DFT results

CoFeCrO₄ in Imma, at 600 K by r²SCAN+U -> lattice thermal conductivity κL in the a direction 12 W/(m K), κph ∥ b 14 W/(m K), lattice thermal conductivity along the c axis 11 W/(m K)
CsTeF₅ in Pnma, n-type carriers by r²SCAN with spin–orbit coupling -> Seebeck coefficient at 300 K and a carrier concentration of 1e+18 cm⁻³ -507 μV K⁻¹, Seebeck coefficient at 300 K and a carrier concentration of 1e+19 cm⁻³ -311 μV K⁻¹, Seebeck coefficient at 300 K and a carrier concentration of 1e+20 cm⁻³ -134 μV K⁻¹
Ta₃Ag₂Au in C2/m by PET-OMat-S (machine-learned potential) -> atomic volume 17.6 A^3/atom
Ti₃Te₄Se₂ in P3m1 by r²SCAN+rVV10 -> calculated Eg 0.00 eV